First-principles data

Crystal	Space group	Functional	Largest plasma energy ħω_p along any direction [eV]	ρ0λ [10⁻¹⁶ Ω m²]	Resistivity–mean free path product along the most favorable axis [10⁻¹⁶ Ω m²]	ρ0λ along the worst transport axis [10⁻¹⁶ Ω m²]
zirconium silicon telluride (ZrSiTe)	P4/nmm	r²SCAN+D4	4.19	30.3	21.8	137.7